When CdZn2S2Te [P3m1] is calculated with Stillinger-Weber (force field), the conventional cell volume (Z = 1) is 146.6 Å³.
When La2NiSe2S2 [I4/mmm] is calculated with r2SCAN, the conventional cell volume is 318.9 Å³ and the number of atoms in the cell is 14.
When Na₂Cu₂SSe [#38] is calculated with PBEsol, the conventional cell volume is 271.3 Å³ and the number of atoms in the cell is 12.
We ran r2SCAN on Mg₂Pd₇Hg₃ [#139] and found that its conventional cell volume is 393.4 Å³ and its number of formula units Z is 2.
When SrRu₂GeP [#107] is calculated with r2SCAN, the conventional cell volume is 184.4 Å³ and the number of atoms in the cell is 10.
When La₂Ru [#62] is calculated with r2SCAN, the conventional cell volume is 334.9 Å³ and the number of atoms in the cell is 12.
We ran PBEsol on CsCl-type GdCd [Pm-3m] and found that its conventional cell volume (2 atoms) is 51.22 Å³.
We ran r2SCAN on BaAgAuSiSe₄ [#5] and found that its conventional cell volume is 435.2 Å³ and its number of atoms in the cell is 16.
When Sr₄Zr₃PbO₁₂ [#229] is calculated with BEEF-vdW, the conventional cell volume is 597.4 Å³ and the number of formula units Z is 2.
When B19 WIr is calculated with PET-OMat-S (machine-learned potential), the conventional cell volume (Z = 2) is 60.77 Å³.
We ran r2SCANh on Ba₂CaCrO₆ [#225] and found that its conventional cell volume is 548.0 Å³ and its number of atoms in the cell is 40.
We ran vdW-DF2 on TiWGe [I4mm] and found that its conventional cell volume is 100.7 Å³ and its number of atoms in the cell is 6.
When Ca₃Zn₂In [#65] is calculated with r2SCAN, the conventional cell volume is 309.4 Å³, the number of formula units Z is 2 and the volume per atom is 25.78 Å³.
We ran PBE on Nb5CoRh2 [P-4m2] and found that its conventional cell volume (8 atoms) is 130.2 Å³.
We ran PBEsol on Hf₄Si₃Ge [#10] and found that its conventional cell volume is 138.4 Å³ and its number of formula units Z is 1.
When rock-salt gallium(III) phosphide [#225] is calculated with GFN1-xTB (tight binding), the conventional cell volume is 148.9 Å³, the number of formula units Z is 4 and the volume per atom is 18.62 Å³.
We ran r2SCAN on Ag₅As [#65] and found that its conventional cell volume (12 atoms) is 210.6 Å³.
When Ge₂ZrHfO₆ [#25] is calculated with PBEsol, the conventional cell volume is 136.8 Å³, the number of formula units Z is 1 and the volume per atom is 13.68 Å³.
When VInF3 [Pm-3m] is calculated with TPSSh, the conventional cell volume (Z = 1) is 72.96 Å³.
We ran HSE06 on NaSrLaWReO₈(AsO₄) [#82] and found that its conventional cell volume is 1009 Å³ and its number of atoms in the cell is 72.
When ZnMoN₂ [#194] is calculated with r2SCANh, the conventional cell volume is 78.32 Å³ and the number of formula units Z is 2.
We ran r2SCAN+rVV10 on Zr2PS2 [R-3m] and found that its conventional cell volume (hexagonal axes) is 314.5 Å³ and its number of atoms in the cell is 15.
We ran r2SCAN on CaDyTiNbO4N2 [Pc] and found that its conventional cell volume (20 atoms) is 236.6 Å³ and its volume per atom is 11.83 Å³.
We ran PET-OMAD-S (machine-learned potential) on ZrIrSi₃ [#107] and found that its conventional cell volume (10 atoms) is 158.1 Å³ and its volume per atom is 15.81 Å³.
When Zn₄BeS₅ [#82] is calculated with r2SCAN, the conventional cell volume is 368.6 Å³, the number of atoms in the cell is 20 and the volume per atom is 18.43 Å³.
We ran PBEsol on Ga₂Al₂NSb₃ [#8] and found that its conventional cell volume (16 atoms) is 365.6 Å³.
We ran PBEsol on NiAg₄Al₅ [#156] and found that its conventional cell volume is 154.8 Å³ and its number of formula units Z is 1.
We ran PBEsol on ordered Ga₀.₇₅Al₀.₂₅As [#6] and found that its conventional cell volume is 363.7 Å³, its number of atoms in the cell is 16 and its volume per atom is 22.73 Å³.
When Sc₂Ta₂BC₂ [#1] is calculated with HSE06, the conventional cell volume (Z = 2) is 195.4 Å³.
We ran PBEsol on wurtzite cuprous chloride and found that its conventional cell volume is 74.28 Å³ and its number of formula units Z is 2.
When MnFe₃Co [#44] is calculated with PBEsol (remark: doubtful), the conventional cell volume (Z = 2) is 101.7 Å³ and the volume per atom is 10.17 Å³.
When ordered Sr₀.₅Ca₀.₅O [#123] is calculated with WC, the conventional cell volume (4 atoms) is 61.52 Å³.